{"formula": "Zr6ON", "sg": "R32, #155", "case": "Ni interstitial (Ni_i)", "xc": "r2SCAN meta-GGA", "Eb of one added Ni atom [eV]": -0.72, "partial atomic volume of a single added Ni atom [Å^3]": 13.5, "change in total magnetization of the cell upon insertion of one Ni atom [Bohr magnetons]": 0.00}